DFT results

Compound  Space group  Theory  Result
cubic RuBa2LiO6  Fm-3m, No. 225  PBEsol+DMFT  electronic heat capacity coefficient 20.10 mJ/(mol K²)
IrCoNi2Al4  Amm2  PBEsol+DMFT  electronic heat capacity coefficient 12.088 mJ/(mol K²)
orthorhombic In8Sr3Ge3  Immm, No. 71  r2SCAN  distance to the convex hull 111 meV per atom; atomisation energy per atom 2.91 eV atom⁻¹; N(E_F) 0.39 per eV per atom; γ_band 12.9 mJ/(mol K²); calculated density 6.18 g cm⁻³
orthorhombic Au2LaSb  Pmmn, No. 59  r2SCAN  distance to the convex hull 128 meV per atom; atomisation energy per atom 4.09 eV atom⁻¹; N(E_F) 0.36 per eV per atom; γ_band 3.36 mJ/(mol K²); calculated density 11.24 g cm⁻³; formation energy with SOC -0.758 eV atom⁻¹